DFT results

| compound | space group | theory | result |
|---|---|---|---|
| Mn₃Li₅Sb₄ | P4̄3m | r2SCAN | unit cell volume (12 atoms) 271.1 Å³ |
| Ga₅IrU | P4/mmm | SevenNet-0 (machine-learned potential) | volume of the unit cell (Z = 1) 127.8 Å³ |
| magnesium indium sulfide (MgIn₂S₄) | Imma | r2SCAN+D3 | unit-cell volume (28 atoms) 614.3 Å³ |
| TlBi₂O₄F | C2/m | LDA | volume of the unit cell 227.9 Å³; number of atoms in the cell 16; volume per atom 14.25 Å³ |